1. Ca2Pt7InP3 in I-4m2, No. 119: r2SCAN meta-GGA bulk modulus 163 GPa
2. non-crystalline La2O3, substitutional hydrogen on the oxygen site (H_O), arithmetic mean over sites, Fermi level at EV, with respect to molecular H2 and molecular O2: r2SCAN meta-GGA (remark: the same calculation in HSE06 failed its lab check; a learned potential made the glass) formation energy (charge +1) 1.92 eV, formation energy (charge 0) 5.35 eV, formation energy (charge -1) 8.65 eV
3. SrCa2I6 in C2/m, No. 12: r²SCAN+rVV10 formation energy -1.87 eV/atom
4. CrMoPt6 in P-6m2, No. 187: PBEsol+SOC net magnetic moment 0.36 μB/atom
5. RbMnRhCl6 in P312, No. 149: r²SCAN+U+rVV10 nearest neighbours (Rh–Cl) 2.35 Å, nearest neighbours (Mn–Cl) 2.53 Å, nearest neighbours (Rb–Cl) 3.23 Å
6. ordered LaSn0.5Ge0.5 in P21/m, No. 11: r2SCAN meta-GGA unscreened plasma energy of free electrons 2.81 eV, least unscreened plasma energy over polarisations 1.38 eV, lowest plasmon 12.75 eV, sunlight absorbed by an opaque piece 53 %, daylight through a 10 nm film 29 %, width of hyperbolic range 0.12 eV
7. Rb3Mn2GeBr9 in P-3m1, No. 164: r²SCAN+U+rVV10 calculated least direct gap 2.97 eV
8. PtSnSe4 in C2/m: r²SCAN + spin-orbit coupling (remark: The undoped crystal's own electrons and holes change the coefficient by 10 μV/K or more up to 10¹⁹ per cm³ at 900 K, and the second set's often at heavier doping and lower temperature too. Those values hang on the gap, and on giving electrons and holes the same relaxation time. r2SCAN usually makes a gap too narrow. HSE06 gives these bands a gap of 0.99 eV) undoped conductivity over relaxation time (600 K) 0.0072 ×10¹⁸ per Ω m s, undoped conductivity over relaxation time (900 K) 0.14 ×10¹⁸ per Ω m s